First-principles data

According to r2SCAN meta-GGA, monoclinic PbCd2Te3 [Cc] has a unit cell volume (24 atoms) of 922.0 Å³.
At the r2SCAN+rVV10 level, zincblende lead(II) telluride shows a unit cell volume (8 atoms) of 378.8 Å³ and a volume per atom of 47.35 Å³.
According to SevenNet-l3i5 (machine-learned potential), rhombohedral LiTmSe2 [R-3m] has a unit cell volume (hexagonal axes) of 273.0 Å³ and a number of atoms in the cell of 12.
At the PET-OMat-S (machine-learned potential) level, tetragonal Hg2Sn2S3Te [P4mm] shows a unit cell volume of 208.2 Å³ and a number of atoms in the cell of 8.
At the r2SCAN+rVV10 level, rhombohedral Ce2Fe3Ni [R-3m] shows a unit cell volume (hexagonal axes, 18 atoms) of 283.5 Å³.
At the PET-OMAD-S (machine-learned potential) level, ScPTe [P4/nmm] shows a unit cell volume of 128.9 Å³, a number of formula units Z of 2 and a volume per atom of 21.49 Å³.
According to r2SCAN+rVV10, orthorhombic YTlSn [Cmcm] has a unit cell volume of 317.5 Å³, a number of atoms in the cell of 12 and a volume per atom of 26.46 Å³.
According to DFT (PBEsol), CaF2-type platinum dialuminide has a unit cell volume of 205.0 Å³ and a number of formula units Z of 4.
According to PET-OMAD-S (machine-learned potential), orthorhombic HgSnAsSb [I2_12_12_1] has a unit cell volume (16 atoms) of 497.2 Å³ and a volume per atom of 31.07 Å³.
According to DFT (PBEsol), WSiC2 [P63mc] has a unit cell volume (Z = 2) of 92.34 Å³.
At the r2SCAN+U level, orthorhombic MgVSiO4 [Imma] shows a unit cell volume (Z = 8) of 555.5 Å³.
At the PET-MAD-S 1.6 (machine-learned potential) level, sodalite-type tetracalcium trialuminate shows a unit cell volume (46 atoms) of 681.0 Å³.
At the DFT-LDA level, MgLaNi2P2 [P-3m1] shows a unit cell volume of 91.45 Å³, a number of formula units Z of 1 and a volume per atom of 15.24 Å³.
At the r2SCAN meta-GGA level, orthorhombic SrCaIr2In8 [Pmm2] shows a unit cell volume of 285.1 Å³, a number of formula units Z of 1 and a volume per atom of 23.76 Å³.
At the r2SCAN meta-GGA level, hexagonal FeMg6Ge2 [P-62m] shows a unit cell volume (9 atoms) of 169.1 Å³.
At the r2SCAN+D3(BJ) level, monoclinic bismuth diselenide [C2/m] shows a unit cell volume (Z = 8) of 667.7 Å³.